First-principles data

Crystal & Symmetry & Functional & Result \\
\hline
SrAuSn & Pnma & DFT-r2SCAN & unscreened Drude plasma energy 2.41 eV; minimum Drude plasma frequency over polarization directions 1.34 eV; position of the lowest plasmon resonance 11.65 eV; solar absorptivity of the opaque material 50 %; light transmittance τv of a 10 nm layer 23 %; width of the hyperbolic region 0.00 eV \\
La₂MgPt₃Ga₄ & P4̄m2 & DFT-r2SCAN & unscreened Drude plasma energy 4.22 eV; minimum Drude plasma frequency over polarization directions 2.46 eV; position of the lowest plasmon resonance 13.80 eV; quasi-static Q_LSPR (−ε1/ε2) at 633 nm 0.40; solar absorptivity of the opaque material 39 %; light transmittance τv of a 10 nm layer 33 % \\
MgBe13 & Fm-3c & DFT-r2SCAN & unscreened Drude plasma energy 3.64 eV; position of the lowest plasmon resonance 18.01 eV; solar absorptivity of the opaque material 44 %; light transmittance τv of a 10 nm layer 12 %; absorptive part ε2 of the interband dielectric function averaged from 800 to 2500 nm 17 \\
YScPtZn & F4̄3m & DFT-r2SCAN & unscreened Drude plasma energy 4.26 eV; position of the lowest plasmon resonance 12.70 eV; quasi-static Q_LSPR (−ε1/ε2) at 633 nm 0.64; solar absorptivity of the opaque material 41 %; light transmittance τv of a 10 nm layer 56 %; absorptive part ε2 of the interband dielectric function averaged from 800 to 2500 nm 37 \\
Y₂Mg₂Cu₁₅ & R3̄m & DFT-r2SCAN & unscreened Drude plasma energy 5.00 eV; minimum Drude plasma frequency over polarization directions 4.93 eV; position of the lowest plasmon resonance 12.05 eV; quasi-static Q_LSPR (−ε1/ε2) at 633 nm 1.0; solar absorptivity of the opaque material 24 %; light transmittance τv of a 10 nm layer 36 % \\
Mg₂Au₄ZnGe & R3̄m & DFT-r2SCAN & unscreened Drude plasma energy 6.45 eV; minimum Drude plasma frequency over polarization directions 6.00 eV; position of the lowest plasmon resonance 12.09 eV; quasi-static Q_LSPR (−ε1/ε2) at 633 nm 0.63; solar absorptivity of the opaque material 25 %; light transmittance τv of a 10 nm layer 13 % \\
Mg₈Ir₂Pt & Immm & DFT-r2SCAN & unscreened Drude plasma energy 5.21 eV; minimum Drude plasma frequency over polarization directions 4.67 eV; position of the lowest plasmon resonance 13.64 eV; quasi-static Q_LSPR (−ε1/ε2) at 633 nm 0.62; solar absorptivity of the opaque material 33 %; light transmittance τv of a 10 nm layer 29 % \\
HoAu₂Si₂ & I4/mmm & DFT-r2SCAN & unscreened Drude plasma energy 5.04 eV; minimum Drude plasma frequency over polarization directions 4.96 eV; position of the lowest plasmon resonance 15.49 eV; solar absorptivity of the opaque material 45 %; light transmittance τv of a 10 nm layer 24 %; width of the hyperbolic region 0.00 eV \\
ScMgMo & P4/nmm & DFT-r2SCAN & unscreened Drude plasma energy 3.98 eV; minimum Drude plasma frequency over polarization directions 2.75 eV; position of the lowest plasmon resonance 11.13 eV; quasi-static Q_LSPR (−ε1/ε2) at 633 nm 0.22; solar absorptivity of the opaque material 37 %; light transmittance τv of a 10 nm layer 20 % \\
SrCaMg & I4mm & DFT-r2SCAN & unscreened Drude plasma energy 4.25 eV; quasi-static Q_LSPR (−ε1/ε2) at 633 nm 1.6; solar absorptivity of the opaque material 30 %; light transmittance τv of a 10 nm layer 59 %; width of the hyperbolic region 0.00 eV \\
HfP₂ (hafnium diphosphide) & I4/mcm & DFT-r2SCAN & unscreened Drude plasma energy 3.32 eV; minimum Drude plasma frequency over polarization directions 3.02 eV; position of the lowest plasmon resonance 0.79 eV; interband absorption onset energy 0.81 eV; spectral width of the transmission window above the plasmon 0.02 eV; solar absorptivity of the opaque material 59 % \\
Sc₄AuAl₁₂ & Im3̄m & DFT-r2SCAN & unscreened Drude plasma energy 3.31 eV; position of the lowest plasmon resonance 15.30 eV; quasi-static Q_LSPR (−ε1/ε2) at 633 nm 0.16; solar absorptivity of the opaque material 37 %; light transmittance τv of a 10 nm layer 17 %; absorptive part ε2 of the interband dielectric function averaged from 800 to 2500 nm 43 \\
CaInGe & C2/m & DFT-r2SCAN & unscreened Drude plasma energy 3.49 eV; minimum Drude plasma frequency over polarization directions 2.34 eV; position of the lowest plasmon resonance 12.72 eV; solar absorptivity of the opaque material 45 %; light transmittance τv of a 10 nm layer 19 %; width of the hyperbolic region 0.00 eV \\
Ca3Au2Bi3 & Cmcm & r2SCAN+rVV10 & unscreened Drude plasma energy 2.78 eV; minimum Drude plasma frequency over polarization directions 2.72 eV; position of the lowest plasmon resonance 11.73 eV; solar absorptivity of the opaque material 51 %; light transmittance τv of a 10 nm layer 23 %; width of the hyperbolic region 0.00 eV \\
Y₂NiPd & Pmn2₁ & DFT-r2SCAN & unscreened Drude plasma energy 3.64 eV; minimum Drude plasma frequency over polarization directions 2.95 eV; position of the lowest plasmon resonance 12.01 eV; quasi-static Q_LSPR (−ε1/ε2) at 633 nm 0.16; solar absorptivity of the opaque material 41 %; light transmittance τv of a 10 nm layer 26 % \\
Ca4MgZn3 & R-3m & DFT-r2SCAN & unscreened Drude plasma energy 5.38 eV; minimum Drude plasma frequency over polarization directions 5.31 eV; position of the lowest plasmon resonance 11.14 eV; quasi-static Q_LSPR (−ε1/ε2) at 633 nm 0.31; solar absorptivity of the opaque material 31 %; light transmittance τv of a 10 nm layer 36 % \\
Zr₅Bi₃N & P6₃/mcm & DFT-r2SCAN & unscreened Drude plasma energy 2.57 eV; minimum Drude plasma frequency over polarization directions 1.80 eV; position of the lowest plasmon resonance 16.85 eV; solar absorptivity of the opaque material 44 %; light transmittance τv of a 10 nm layer 23 %; width of the hyperbolic region 0.00 eV \\
CaLaCu2Ga2 & P-3m1 & DFT-r2SCAN & unscreened Drude plasma energy 4.73 eV; minimum Drude plasma frequency over polarization directions 3.65 eV; position of the lowest plasmon resonance 12.55 eV; quasi-static Q_LSPR (−ε1/ε2) at 633 nm 1.1; solar absorptivity of the opaque material 34 %; light transmittance τv of a 10 nm layer 46 % \\
TaRuB & Pmma & DFT-r2SCAN & unscreened Drude plasma energy 3.63 eV; minimum Drude plasma frequency over polarization directions 1.56 eV; solar absorptivity of the opaque material 45 %; light transmittance τv of a 10 nm layer 15 %; width of the hyperbolic region 0.00 eV; absorptive part ε2 of the interband dielectric function averaged from 800 to 2500 nm 24 \\
Ba₂Pt₃AgGa₄ & P4̄m2 & DFT-r2SCAN & unscreened Drude plasma energy 3.99 eV; minimum Drude plasma frequency over polarization directions 2.61 eV; position of the lowest plasmon resonance 11.62 eV; quasi-static Q_LSPR (−ε1/ε2) at 633 nm 0.47; solar absorptivity of the opaque material 36 %; light transmittance τv of a 10 nm layer 30 % \\
Y₅CuGa₄ & P4/mmm & DFT-r2SCAN & unscreened Drude plasma energy 3.23 eV; minimum Drude plasma frequency over polarization directions 2.40 eV; position of the lowest plasmon resonance 13.44 eV; quasi-static Q_LSPR (−ε1/ε2) at 633 nm 0.09; solar absorptivity of the opaque material 41 %; light transmittance τv of a 10 nm layer 19 % \\
Y₂Au₃ZnAl₄ & P4̄m2 & DFT-r2SCAN & unscreened Drude plasma energy 5.40 eV; minimum Drude plasma frequency over polarization directions 4.66 eV; position of the lowest plasmon resonance 13.77 eV; quasi-static Q_LSPR (−ε1/ε2) at 633 nm 0.38; solar absorptivity of the opaque material 39 %; light transmittance τv of a 10 nm layer 36 % \\
Y₃Zr₂Zn₃ & Immm & DFT-r2SCAN & unscreened Drude plasma energy 2.93 eV; minimum Drude plasma frequency over polarization directions 2.00 eV; position of the lowest plasmon resonance 13.77 eV; solar absorptivity of the opaque material 44 %; light transmittance τv of a 10 nm layer 24 %; width of the hyperbolic region 0.00 eV \\
Y4Bi2AsSe & P2/m & r2SCAN+rVV10 & unscreened Drude plasma energy 3.46 eV; minimum Drude plasma frequency over polarization directions 3.33 eV; position of the lowest plasmon resonance 15.61 eV; solar absorptivity of the opaque material 62 %; light transmittance τv of a 10 nm layer 42 %; width of the hyperbolic region 0.00 eV \\
Nb₃Rh₂Ir & P4/mmm & DFT-r2SCAN & unscreened Drude plasma energy 7.32 eV; minimum Drude plasma frequency over polarization directions 6.96 eV; position of the lowest plasmon resonance 12.37 eV; solar absorptivity of the opaque material 34 %; light transmittance τv of a 10 nm layer 12 %; width of the hyperbolic region 0.00 eV \\
Sc₆RhAg₅ & Cmmm & DFT-r2SCAN & unscreened Drude plasma energy 4.47 eV; minimum Drude plasma frequency over polarization directions 3.96 eV; position of the lowest plasmon resonance 11.34 eV; quasi-static Q_LSPR (−ε1/ε2) at 633 nm 0.47; solar absorptivity of the opaque material 41 %; light transmittance τv of a 10 nm layer 54 % \\
ordered LaNi₂Ge₀.₅Si₁.₅ & P4̄m2 & DFT-r2SCAN & unscreened Drude plasma energy 4.33 eV; minimum Drude plasma frequency over polarization directions 2.97 eV; position of the lowest plasmon resonance 15.28 eV; solar absorptivity of the opaque material 44 %; light transmittance τv of a 10 nm layer 34 %; width of the hyperbolic region 0.00 eV \\
L12 FePd₃ & Pm3̄m & DFT-r2SCAN & unscreened Drude plasma energy 5.63 eV; quasi-static Q_LSPR (−ε1/ε2) at 633 nm 0.38; solar absorptivity of the opaque material 32 %; light transmittance τv of a 10 nm layer 16 %; absorptive part ε2 of the interband dielectric function averaged from 800 to 2500 nm 41 \\
ScPt₉Ga₂ & P4/mmm & DFT-r2SCAN & unscreened Drude plasma energy 4.01 eV; minimum Drude plasma frequency over polarization directions 3.48 eV; position of the lowest plasmon resonance 20.91 eV; solar absorptivity of the opaque material 41 %; light transmittance τv of a 10 nm layer 11 %; width of the hyperbolic region 0.00 eV \\
Sr2IrN & I-42d & r2SCAN+rVV10 & unscreened Drude plasma energy 4.02 eV; minimum Drude plasma frequency over polarization directions 1.71 eV; position of the lowest plasmon resonance 4.52 eV; spectral width of the transmission window above the plasmon 0.00 eV; quasi-static Q_LSPR (−ε1/ε2) at 633 nm 0.21; solar absorptivity of the opaque material 52 % \\
La2Ru2Cu & Immm & DFT-r2SCAN & unscreened Drude plasma energy 3.75 eV; minimum Drude plasma frequency over polarization directions 3.09 eV; position of the lowest plasmon resonance 11.17 eV; solar absorptivity of the opaque material 43 %; light transmittance τv of a 10 nm layer 18 %; width of the hyperbolic region 0.00 eV \\
Ca₁₂Cu₆Al & Im3̄ & DFT-r2SCAN & unscreened Drude plasma energy 2.28 eV; position of the lowest plasmon resonance 10.11 eV; quasi-static Q_LSPR (−ε1/ε2) at 633 nm 0.74; solar absorptivity of the opaque material 34 %; light transmittance τv of a 10 nm layer 44 %; absorptive part ε2 of the interband dielectric function averaged from 800 to 2500 nm 39 \\